Simulation summary

According to DFT-PBE, PtZr [Cmcm, orthorhombic] has a unit cell volume of 154.9 Å³ and a number of formula units Z of 4.

At the r²SCANh level, CuGa15O48Y16 [P-1, triclinic] shows a unit cell volume (Z = 1) of 870.4 Å³.